FeSnPb in Ima2, no. 46, NSP calculation by DFT-r2SCAN -> N(E) within ~0.4 eV of EF 1.217 states/eV per atom, energy relative to the ferromagnetically initialized state 951.5 meV per Fe atom